compound  space group  theory  r2SCAN+rVV10 work of adhesion Wad with Al(111) [J m⁻²]  ratio of work of adhesion to work of cohesion for the interface with Al(111) (DFT, r2SCAN+rVV10)
Li2PtAl  F-43m  r2SCAN+rVV10  1.58  0.719